Computed values

According to r2SCAN, Zn$_{3}$GaAl$_{3}$ (P6$_{3}$/m) has an energy above the hull (EAH) of 100 meV atom⁻¹, an E$_{coh}$ of 2.48 eV atom⁻¹, a density of states at the Fermi level of 0.33 per eV per atom, an unenhanced Sommerfeld coefficient γ of 5.39 mJ/(mol K²) and a mass density of 5.26 g/cm³.